NaCuZrTe2S (space group C2/m) by r²SCAN => Drude plasma frequency 0.80 eV, square root of the mean-square Fermi velocity 2.30 ×10⁵ m/s, resistivity–mean free path product (ρλ) 213 ×10⁻¹⁶ Ω m², ħω_p,min 0.19 eV, maximum plasma frequency 1.31 eV, ρλ along the most favorable axis 81.8 ×10⁻¹⁶ Ω m²
TaRu₂Te₆ (space group No. 12) by r2SCAN+rVV10 => Drude plasma frequency 1.73 eV, square root of the mean-square Fermi velocity 2.18 ×10⁵ m/s, resistivity–mean free path product (ρλ) 39.4 ×10⁻¹⁶ Ω m², ħω_p,min 1.04 eV, maximum plasma frequency 2.34 eV, ρλ along the most favorable axis 23.2 ×10⁻¹⁶ Ω m²
La₂Pt₆InB (space group No. 166) by r²SCAN => Drude plasma frequency 1.98 eV, square root of the mean-square Fermi velocity 3.83 ×10⁵ m/s, resistivity–mean free path product (ρλ) 53.1 ×10⁻¹⁶ Ω m², ħω_p,min 1.85 eV, maximum plasma frequency 2.04 eV, ρλ along the most favorable axis 50.9 ×10⁻¹⁶ Ω m²
BaAgAu₂ (space group No. 166) by r²SCAN => Drude plasma frequency 4.14 eV, square root of the mean-square Fermi velocity 8.99 ×10⁵ m/s, resistivity–mean free path product (ρλ) 26.9 ×10⁻¹⁶ Ω m², ħω_p,min 2.30 eV, maximum plasma frequency 4.80 eV, ρλ along the most favorable axis 20.9 ×10⁻¹⁶ Ω m²